First-principles data

Q: What does r2SCAN meta-GGA give for YCuGa (Pnma)?
A: The B_0 is 87 GPa.

Q: What does r2SCAN meta-GGA give for AlCu2GaPd2Zr2 (No. 115)?
A: The elastic shear modulus is 31.9 GPa, the modulus of elasticity in tension is 89.5 GPa, the ν is 0.40, the calculated density is 8.16 g/cc, the incompressibility K is 151 GPa and the universal anisotropy is 1.5.

Task: estimate the an optimally tuned hybrid with spin-orbit coupling result for rutile stannic oxide (r²SCAN-relaxed geometry).
Answer: calculated energy band gap 3.5 eV
As measured, SnO2 (P42/mnm) has a band gap of 3.6 eV (n-type).

Task: estimate the r2SCAN meta-GGA result for caesium lithium tungstate (CsLiWO4) (No. 9).
Answer: VB1–VB2 splitting 0.00 eV

Q: What does vdW-DF3-opt1 give for CdHgS3Zn (No. 9) (remark: doubtful: it includes the strain energy of another functional's geometry)?
A: The formation energy from the elements is -0.6 eV/atom.

Q: What does r2SCAN+U give for CrF7Pb2(10-2) (No. 14) (F-terminated, with F, F and F beneath)?
A: The calculated E_g,surf is 3.46 eV.

Q: What does r2SCAN+rVV10 give for ordered CsI0.625Br0.375 (No. 166)?
A: The volume per atom is 53 Å³ per atom.

Q: What does r2SCAN+rVV10 give for Au2BaSb2 (No. 129)?
A: The EFG tensor eigenvalue V_zz for Ba is 0.82 ×10²¹ V/m², the quadrupole asymmetry parameter for barium is 0.00, the Ba quadrupolar coupling constant C_Q (absolute value) is 4.67 MHz and the position of the highest-frequency peak in the barium NQR spectrum is 2.33 MHz.

Task: estimate the HSE06 with spin–orbit coupling result for conduction-band electrons in CrVO4-type thallium(III) phosphate.
Answer: thermopower S with 1e+18 carriers/cm³ at 900 K -500 uV/K, thermopower S with 1e+19 carriers/cm³ at 900 K -304 uV/K and thermopower S with 1e+20 carriers/cm³ at 900 K -130 uV/K

Q: What does r2SCAN meta-GGA give for As2AuPd8 (No. 12)?
A: The average partial charge on palladium by Bader partitioning is -0.04 e, the average partial charge on gold by Bader partitioning is -0.24 e and the average partial charge on arsenic by Bader partitioning is 0.27 e.

Task: estimate the r2SCAN meta-GGA result for W5Mo4Cr (P4/mmm).
Answer: formation energy from the elements 0.0 eV/atom

Task: estimate the r2SCAN+rVV10 result for In0.57Zn0.29Al0.14O1.355 glass (remark: a learned potential made the glass).
Answer: average BEC of Al 2.82 e, average BEC of In 3.22 e, average BEC of O -2.10 e and average BEC of Zn 2.13 e

Task: estimate the r2SCAN meta-GGA result for IrPdTi4 (No. 123).
Answer: average partial charge on titanium by Bader partitioning 0.81 e, average partial charge on iridium by Bader partitioning -1.81 e and average partial charge on palladium by Bader partitioning -1.44 e

Q: What does r2SCAN meta-GGA give for NbPd14Sb (P4/mmm)?
A: The interband ε_2 at 0.5 eV is 109, the interband ε_2 at 0.75 eV is 67, the interband ε_2 at 1 eV is 51, the interband ε_2 at 1.25 eV is 45, the interband ε_2 at 1.5 eV is 42 and the interband ε_2 at 2 eV is 29.

Task: estimate the r2SCAN meta-GGA result for Hf3Ti3In2 (Pmmm).
Answer: Curie–Weiss θ -458 K

Task: estimate the WC result for Mg2Nb3O8 (No. 12) (remark: doubtful: it includes the strain energy of another functional's geometry).
Answer: formation energy from the elements -2.6 eV/atom

Q: What does rVV10 give for 1T-platinum(IV) sulfide (No. 164) (+3% (10-10) biaxial strain, out-of-plane dimension fixed)?
A: The lowest ω_opt(Γ) (< 0 if imaginary) is 260.3 cm-1.

Q: What does r2SCAN with spin–orbit coupling give for Cl8Hg2PdRb2 (No. 12) (remark: The holes are so heavy that they may hop rather than move in bands, which the calculation assumes)?
A: The Seebeck coefficient S of the undoped material at 900 K is -1012 uV/K.

Q: What does r2SCAN meta-GGA give for Y4MgZn3 (Pmmm)?
A: The interband ε_2 at 3 eV is 13 and the interband ε_2 at 5 eV is 4.6.

Q: What does HSE06 with spin–orbit coupling give for free holes in Engel's salt (KMgH9C2O10) (remark: The holes are so heavy that they may hop rather than move in bands, which the calculation assumes)?
A: The max. power factor/τ (T = 300 K) is 4.4 ×10¹⁰ W/(m K² s), the max. power factor/τ (T = 600 K) is 2.8 ×10¹⁰ W/(m K² s) and the max. power factor/τ (T = 900 K) is 2.2 ×10¹⁰ W/(m K² s).

Task: estimate the r2SCAN with HSE06 band edges result for a Cl-on-O substitution in thortveitite (scandium disilicate) (2c position, (x, y, z) = (0, 0, 0.5)).
Answer: (0/+) thermodynamic transition level above the valence band edge 5.51 eV and (0/+) thermodynamic transition level below the conduction band edge 0.88 eV

Task: estimate the r2SCAN meta-GGA result for Pd6SiBi2 (Immm).
Answer: Bi 6p electron count per atom (filled states) 3.1 and Bi 6p-band center vs. E_F (occupied states) -3.72 eV

Q: What does vdW-DF3-opt2 give for AlCu3GaHf2Ni (No. 156) (pressurized to 5 GPa)?
A: The volume per atom is 14 Å³ per atom.

Q: What does r2SCAN meta-GGA give for monoclinic Berthollet's salt?
A: The bulk-to-shear modulus ratio is 1.86, the longitudinal sound velocity v_L is 3.72 km/s, the v_t is 2.08 km/s, the Debye sound velocity v_D is 2.32 km/s, the T_D is 268 K and the amorphous limit of the lattice thermal conductivity is 0.66 W m-1 K-1.